{"compound": "AcNiSb", "space_group": "P63/mmc", "method": "r2SCAN", "cell volume V (6 atoms) [Å³]": 154.3}
{"compound": "GdH3", "space_group": "P63/mmc", "method": "PET-OMat-S (machine-learned potential)", "cell volume V (Z = 2) [Å³]": 80.81}